compound & space group & theory & result \\
\hline
Nb2O5 & I4/mmm & AM05 & unit cell volume 264.0 Å³; number of atoms in the cell 14 \\
CaTi2O5 & Pmmn & r²SCANh & conventional cell volume (16 atoms) 204.2 Å³; volume per atom 12.76 Å³ \\
Zr$_2$AuCd & #99 & WC & conventional cell volume 80.65 Å³; number of formula units Z 1 \\
Tl2MgS2 & P-3m1 & r²SCAN+rVV10 & conventional cell volume 123.4 Å³; number of formula units Z 1; volume per atom 24.67 Å³ \\